Computed values

Q: What does DFT (r2SCAN) give for tetragonal PdAu2 (I4_1/amd, #141)?
A: The heat of formation is -0.1 eV atom⁻¹.

Q: What does PET-OMat-S (machine-learned potential) give for cubic Li2PtCl6 (Fm-3m, #225)?
A: The heat of formation is -1.1 eV atom⁻¹.

Task: estimate the DFT (PBEsol) result for tetragonal TaMoN (P4/nmm, #129).
Answer: heat of formation -0.9 eV atom⁻¹

Task: estimate the DFT (r2SCAN) result for tetragonal ScZrN2 (I4_1/amd, #141).
Answer: heat of formation -2.1 eV atom⁻¹

Q: What does DFT (PBE) give for tetragonal TiVAl2 (P4/mmm, #123)?
A: The heat of formation is -0.3 eV atom⁻¹.

Q: What does DFT (r2SCAN) give for cubic Ba3MgS4 (Pm-3m, #221) (remark: doubtful: it includes the strain energy of another functional's geometry)?
A: The heat of formation is -2.0 eV atom⁻¹.

Q: What does r2SCAN+rVV10 give for rhombohedral Bi2MgSe4 (R-3m, #166)?
A: The heat of formation is -0.7 eV atom⁻¹.

When SeO2 (P42/mbc) is measured, the formation enthalpy is -230 kJ/mol (298 K).
Q: What does DFT (r2SCAN) give for orthorhombic SeO2 (selenium dioxide) (P2_12_12_1, #19)?
A: The heat of formation is -0.7 eV atom⁻¹.